Computed values

As2SeTe2 (R-3m, #166), carriers: electrons by PBEsol, with HSE06's band energies → percentage of n-type resistivity due to acoustic-phonon scattering, rounded to the nearest 5% 0.00 %, HSE06 electron DOS effective mass 0.15 mₑ
Ba2CaGa2 (R-3m) by r2SCAN → elastic stiffness constant C11 41.6 GPa, elastic stiffness constant C12 25.9 GPa, elastic stiffness constant C13 2.9 GPa, elastic stiffness constant C33 53.8 GPa, elastic stiffness constant C44 12.0 GPa, elastic stiffness constant C14 5.5 GPa
Cd3Mg2S4Te (I-4m2, #119) by r2SCAN+rVV10 → Cd 4d orbital occupancy per atom 10, centroid of the occupied Cd 4d PDOS (E_VBM = 0) -8.30 eV, Te 5s orbital occupancy per atom 1.9, centroid of the occupied Te 5s PDOS (E_VBM = 0) -10.74 eV, Te 5p orbital occupancy per atom 5.1, centroid of the occupied Te 5p PDOS (E_VBM = 0) -1.92 eV
Al4Au3Pt3Zn2(01-14) surface (P-3m1, #164) by r2SCAN → work function 4.84 eV
AsNSr2Zn (P21/m, #11) by r2SCAN + spin-orbit coupling → band gap E_g including spin-orbit coupling (r2SCAN) 1.09 eV
AgSeTl(001) surface (Pnma, #62), terminated by Tl over Se by r2SCAN → scalar surface stress ½ Tr f (positive if tensile) 0.3 N/m
Br4Cl3STa3 (P3m1, #156) by r2SCAN+rVV10 shifted to the HSE06 gap → calculated excess of the optical onset over the energy gap 0.00 eV, direct absorption onset at α = 10 μm⁻¹ 1.87 eV, direct optical absorption coefficient α at λ = 589 nm 10 per μm, ideal PCE at 0.5 μm absorber thickness (direct transitions only) 26.3 %
BaZnMo2O8 (P-3m1) by r2SCAN → E above hull 33 meV per atom, cohesion energy 5.46 eV atom⁻¹, ρ_calc 4.29 g/cc
AsGa5Sb4 (I-4m2, #119) by PBEsol → VRH shear modulus G 32.01 GPa, Young's modulus E in the Hill approximation 80.21 GPa, C11 101.0 GPa, C12 22.56 GPa, C13 38.80 GPa, C33 84.07 GPa
Ba2CaSrTe4 (P2/m, #10) by r2SCAN and r2SCAN+rVV10 → ε_s 11.2
IrRhV2 (Amm2, #38) by r2SCAN → electronic density of states at the Fermi level N(E_F) 0.39 per eV per atom
C6H14Mn2N2O10P2 (P21/c, #14) by r2SCAN+rVV10 shifted to the HSE06 gap → direct absorption onset at α = 1 μm⁻¹ 3.86 eV, calculated excess of the optical onset over the energy gap 0.03 eV, direct absorption onset at α = 10 μm⁻¹ 4.15 eV, direct optical absorption coefficient α at λ = 589 nm 0.00 per μm, ideal PCE at 0.5 μm absorber thickness (direct transitions only) 0.1 %